Computed values

| formula | symmetry | functional | result |
|---|---|---|---|
| C₉H₁₆O₃ | P2₁, monoclinic | r2SCAN+rVV10 | mean Bader charge on carbon atoms 0.29 e; mean Bader charge on hydrogen atoms 0.06 e; mean Bader charge on oxygen atoms -1.19 e |
| Ni₄Sc₅Ge₄Si₂ | Immm, orthorhombic | r2SCAN | mean Bader charge on scandium atoms 1.55 e; mean Bader charge on nickel atoms -0.55 e; mean Bader charge on germanium atoms -0.86 e; mean Bader charge on silicon atoms -1.04 e |
| La₂Si₃O₉ | C2/m, monoclinic | r2SCAN | mean Bader charge on lanthanum atoms 2.24 e; mean Bader charge on silicon atoms 3.31 e; mean Bader charge on oxygen atoms -1.60 e |
| MnAg₂SbS₄ | Pmn2₁, orthorhombic | r2SCAN | mean Bader charge on silver atoms 0.44 e; mean Bader charge on manganese atoms 1.22 e; mean Bader charge on antimony atoms 1.34 e; mean Bader charge on sulfur atoms -0.86 e |
| IrSr₃Ba | Cmcm, orthorhombic | r2SCAN+rVV10 | mean Bader charge on barium atoms 0.74 e; mean Bader charge on strontium atoms 0.62 e; mean Bader charge on iridium atoms -2.61 e |
| Fe₂La₂C₂N | C2/m, monoclinic | r2SCAN | mean Bader charge on lanthanum atoms 1.58 e; mean Bader charge on iron atoms 0.76 e; mean Bader charge on carbon atoms -1.54 e; mean Bader charge on nitrogen atoms -1.60 e |
| Bi₂InAu₉ | P1̄, triclinic | r2SCAN | mean Bader charge on gold atoms -0.24 e; mean Bader charge on indium atoms 0.86 e; mean Bader charge on bismuth atoms 0.66 e |
| HfZrAu | P4/mmm | r2SCAN | mean Bader charge on gold atoms -1.52 e |
| (NH4)2TiF6 | P-3m1 | r2SCAN+rVV10 | mean Bader charge on nitrogen atoms -1.13 e; mean Bader charge on hydrogen atoms 0.51 e; mean Bader charge on titanium atoms 2.53 e; mean Bader charge on fluorine atoms -0.72 e |
| Pd₃Ir₂ | R3̄m, rhombohedral | r2SCAN | mean Bader charge on iridium atoms 0.02 e; mean Bader charge on palladium atoms -0.01 e |
| Pu₂GaBa₃O₉ | P3, trigonal | r2SCAN+U | mean Bader charge on barium atoms 1.58 e; mean Bader charge on gallium atoms 1.99 e; mean Bader charge on plutonium atoms 2.46 e; mean Bader charge on oxygen atoms -1.30 e |
| InCdAsS | R3m, rhombohedral | r2SCAN+rVV10 | mean Bader charge on cadmium atoms 0.84 e; mean Bader charge on indium atoms 0.94 e; mean Bader charge on arsenic atoms -0.83 e; mean Bader charge on sulfur atoms -0.95 e |